Simulation summary

Pt2VO6 [C2/m]
functional: r2SCAN+U
ρ_calc: 9.01 g cm⁻³
E_hull (compound itself excluded from the hull): 45 meV atom⁻¹

As2TeS2 [P21/c, no. 14]
functional: r2SCAN+rVV10
ρ_calc: 4.26 g cm⁻³
E_hull (compound itself excluded from the hull): 44 meV atom⁻¹
atomization energy per atom: 3.04 eV per atom